Calculated properties

- BeH6Si3 [P-1]: r2SCAN with independent particles and HSE06's gap, at 589 nm double refraction at 589 nm (if that is longer than the direct-gap wavelength) 0.547, n at 589 nm (for ħω < direct E_g) 2.04